{"formula": "AlSb/AlxGa1−xSb (x = 0.125) grown on GaSb(001)", "xc": "HSE06+SOC", "E_c(Al0.125Ga0.875Sb) - E_c(AlSb) [eV]": -0.352, "E_v(AlSb) - E_v(Al0.125Ga0.875Sb) [eV]": -0.387, "computed band gap of AlSb [eV]": 1.456, "computed band gap of Al0.125Ga0.875Sb [eV]": 0.716}
{"formula": "GaSb/Al0.0625Ga0.9375Sb on GaSb(110)", "xc": "HSE06+SOC", "E_c(Al0.0625Ga0.9375Sb) - E_c(GaSb) [eV]": 0.0207, "E_v(GaSb) - E_v(Al0.0625Ga0.9375Sb) [eV]": 0.0265, "computed band gap of GaSb [eV]": 0.593, "computed band gap of Al0.0625Ga0.9375Sb [eV]": 0.640}
{"formula": "La0.5Y0.5Al0.75Sc0.25O3/YScO3 on SrTiO3(001)", "xc": "a dielectric-dependent hybrid+SOC", "remark": "this method failed a lab check: barrier for electrons", "E_c(YScO3) - E_c(La0.5Y0.5Al0.75Sc0.25O3) [eV]": 0.037}
{"formula": "AlxGa1−xAs (x = 0.125)/InxGa1−xAs (x = 0.0625) grown on GaAs(001)", "xc": "HSE06+SOC", "E_c(In0.0625Ga0.9375As) - E_c(Al0.125Ga0.875As) [eV]": -0.143, "E_v(Al0.125Ga0.875As) - E_v(In0.0625Ga0.9375As) [eV]": -0.104, "computed band gap of Al0.125Ga0.875As [eV]": 1.439, "computed band gap of In0.0625Ga0.9375As [eV]": 1.191}
{"formula": "β-AlGaO3/β-(AlxGa1−x)2O3 (x = 0.75) grown on β-Al1.5Ga0.5O3(−201)", "xc": "a dielectric-dependent hybrid+SOC", "E_c(β-Al1.5Ga0.5O3) - E_c(β-AlGaO3) [eV]": 0.414, "computed band gap of β-AlGaO3 [eV]": 6.459, "computed band gap of β-Al1.5Ga0.5O3 [eV]": 7.043}
{"formula": "AlP/Al0.375Ga0.625As0.9375Sb0.0625 grown on GaAs(001)", "xc": "HSE06+SOC", "E_c(Al0.375Ga0.625As0.9375Sb0.0625) - E_c(AlP) [eV]": 0.612, "E_v(AlP) - E_v(Al0.375Ga0.625As0.9375Sb0.0625) [eV]": -0.847, "computed band gap of AlP [eV]": 1.886, "computed band gap of Al0.375Ga0.625As0.9375Sb0.0625 [eV]": 1.652}
{"formula": "AlP1−xSbx (x = 0.625)/InP grown on InP(001)", "xc": "HSE06+SOC", "E_c(InP) - E_c(AlP0.375Sb0.625) [eV]": -0.485, "E_v(AlP0.375Sb0.625) - E_v(InP) [eV]": 0.486, "computed band gap of AlP0.375Sb0.625 [eV]": 1.383, "computed band gap of InP [eV]": 1.384}
{"formula": "Si0.46875Ge0.53125/Si0.71875Ge0.28125 on Si0.75Ge0.25(001)", "xc": "HSE06+SOC", "E_c(Si0.71875Ge0.28125) - E_c(Si0.46875Ge0.53125) [eV]": -0.118, "E_v(Si0.46875Ge0.53125) - E_v(Si0.71875Ge0.28125) [eV]": 0.255, "computed band gap of Si0.46875Ge0.53125 [eV]": 0.879, "computed band gap of Si0.71875Ge0.28125 [eV]": 1.02}